Computed values

PBEsol+DMFT run on NiFeS2 (P-4m2) finished: linear specific heat coefficient γ = 28.064 mJ/(mol K²)
PBEsol+DMFT run on VO (P4/nmm), +1.5% shear strain between [100] and [001] finished: linear specific heat coefficient γ = 5.628 mJ/(mol K²)
PBEsol+DMFT run on Ti2BrCl3I2 (Pm) (remark: doubtful: the cells may differ in a second way, such as a distortion that only some of them made, so their differences needn't come from the stated change) finished: linear specific heat coefficient γ = 38.248 mJ/(mol K²)
PBEsol+DMFT run on WCo3 (Pmmn) finished: linear specific heat coefficient γ = 24.316 mJ/(mol K²)
PBEsol+DMFT run on Sc6RuTe2 (P-62m) finished: linear specific heat coefficient γ = 22.149 mJ/(mol K²)
PBEsol+DMFT run on NbWSe5 (P21/m) finished: linear specific heat coefficient γ = 3.052 mJ/(mol K²)
PBEsol+DMFT run on Fe2Ru9Cu (P4/mmm) finished: linear specific heat coefficient γ = 53.56 mJ/(mol K²)
PBEsol+DMFT run on NiGe2 (Fm-3m) finished: linear specific heat coefficient γ = 2.811 mJ/(mol K²)
PBEsol+DMFT run on Hf2Ir2Co2InAl (P-4m2) finished: linear specific heat coefficient γ = 40.776 mJ/(mol K²)
PBEsol+DMFT run on CuAl2-type FeGe2 finished: linear specific heat coefficient γ = 33.09 mJ/(mol K²)
PBEsol+DMFT run on HfZr2Fe6Al3 (Immm) finished: linear specific heat coefficient γ = 77.86 mJ/(mol K²)
PBEsol+DMFT run on Sc2Ti4C3 (C2/m) finished: linear specific heat coefficient γ = 17.577 mJ/(mol K²)
PBEsol+DMFT run on TiIrPt2 (P4/mmm) finished: linear specific heat coefficient γ = 5.812 mJ/(mol K²)
PBEsol+DMFT run on Ba2CuAuO4 (P4/mmm) (remark: doubtful: the run may have ended in a false, metastable or unconverged electronic or spin state) finished: linear specific heat coefficient γ = 24.000 mJ/(mol K²)
PBEsol+DMFT run on TiZrW2N4 (Amm2), in the TiNbW2N4 lattice finished: linear specific heat coefficient γ = 3.376 mJ/(mol K²)
PBEsol+DMFT run on Pd4Ni2Si7Ge (Cm) finished: linear specific heat coefficient γ = 9.38 mJ/(mol K²)
PBEsol+DMFT run on Ti2TaWN2 (P4mm) finished: linear specific heat coefficient γ = 15.378 mJ/(mol K²)
PBEsol+DMFT run on Co2Ru2GeSi (P4mm) finished: linear specific heat coefficient γ = 35.928 mJ/(mol K²)
PBEsol+DMFT run on MgTi2C (R3m) finished: linear specific heat coefficient γ = 7.128 mJ/(mol K²)
PBEsol+DMFT run on HfTi3CN3 (Pm-3m) finished: linear specific heat coefficient γ = 7.488 mJ/(mol K²)
PBEsol+DMFT run on Pd7Ga (Fm-3m), in the Pd7Sn lattice finished: linear specific heat coefficient γ = 29.168 mJ/(mol K²)
PBEsol+DMFT run on Sc2TiGaC (P4/mmm) finished: linear specific heat coefficient γ = 6.600 mJ/(mol K²)
PBEsol+DMFT run on MgNiN (P4/mmm) finished: linear specific heat coefficient γ = 8.829 mJ/(mol K²)
PBEsol+DMFT run on Ti3AsO2 (P-3m1), in the Ti3PO2 lattice finished: linear specific heat coefficient γ = 17.364 mJ/(mol K²)
PBEsol+DMFT run on Zr2FeZn3 (R-3m) finished: linear specific heat coefficient γ = 24.078 mJ/(mol K²)
PBEsol+DMFT run on SrCaNi8Sn4 (I422), under biaxial strain of +0.8% in the (110) plane finished: linear specific heat coefficient γ = 26.63 mJ/(mol K²)
PBEsol+DMFT run on TaCo3 (I4/mmm), (100) slab, 3.6 Å slab finished: linear specific heat coefficient γ = 46.92 mJ/(mol K²)
PBEsol+DMFT run on TiTaGaC (P-3m1), in the HfTaGaC lattice finished: linear specific heat coefficient γ = 4.080 mJ/(mol K²)
PBEsol+DMFT run on FeNi2Te4 (C2/m), (100) plane strained biaxially by +1%, remaining dimensions unchanged finished: linear specific heat coefficient γ = 21.973 mJ/(mol K²)
PBEsol+DMFT run on Fe3Ge (Pm-3n) finished: linear specific heat coefficient γ = 89.20 mJ/(mol K²)
PBEsol+DMFT run on NbTa2Mo (F-43m) finished: linear specific heat coefficient γ = 10.464 mJ/(mol K²)
PBEsol+DMFT run on Hf2FeCu (Fm-3m) finished: linear specific heat coefficient γ = 11.496 mJ/(mol K²)